{"formula": "orthorhombic Ba4BiAs", "sg": "Cmcm", "xc": "WC", "unit-cell volume [Å³]": 945.3, "number of formula units Z": 4, "volume per atom [Å³]": 39.39}
{"formula": "ZrPd5Zn", "sg": "P4/mmm", "xc": "r2SCAN meta-GGA", "unit-cell volume (Z = 1) [Å³]": 113.0}
{"formula": "rhombohedral Cs2NaAlF6", "sg": "R-3m", "xc": "GGA-PBE", "unit-cell volume (hexagonal axes) [Å³]": 1042, "number of formula units Z": 6}
{"formula": "rhombohedral RbCo2MnBr8", "sg": "R-3", "xc": "r2SCAN+U+rVV10", "unit-cell volume (hexagonal axes) [Å³]": 1041, "number of atoms in the cell": 36, "volume per atom [Å³]": 28.91}
{"formula": "orthorhombic Pr2Ni7P4", "sg": "Pmn21", "xc": "r2SCAN meta-GGA", "unit-cell volume (Z = 2) [Å³]": 366.9}
{"formula": "cubic Ho2FeSe4", "sg": "Fd-3m", "xc": "GGA-PBE", "unit-cell volume [Å³]": 1501, "number of formula units Z": 8}
{"formula": "orthorhombic Rb2PbO3", "sg": "Pnma", "xc": "HSE06 hybrid DFT", "unit-cell volume (Z = 4) [Å³]": 491.5}
{"formula": "orthorhombic Be36(CAsN)(CN2)35", "sg": "Fmm2", "xc": "r2SCAN meta-GGA", "unit-cell volume (576 atoms) [Å³]": 5535, "volume per atom [Å³]": 9.610}
{"formula": "rhombohedral Mg24Pt16Zn9", "sg": "R3m", "xc": "r2SCAN meta-GGA", "unit-cell volume (hexagonal axes, Z = 3) [Å³]": 2500}
{"formula": "monoclinic Ca4Mg2SSe5", "sg": "C2/m", "xc": "GGA-PBEsol", "unit-cell volume [Å³]": 556.5, "number of formula units Z": 2, "volume per atom [Å³]": 23.19}
{"formula": "tetragonal GaAlBi2", "sg": "P-4m2", "xc": "GGA-PBEsol", "unit-cell volume [Å³]": 127.4, "number of formula units Z": 1}
{"formula": "Hg2GeTe3Se", "sg": "P-4", "xc": "r2SCAN meta-GGA", "unit-cell volume [Å³]": 897.4, "number of atoms in the cell": 28, "volume per atom [Å³]": 32.05}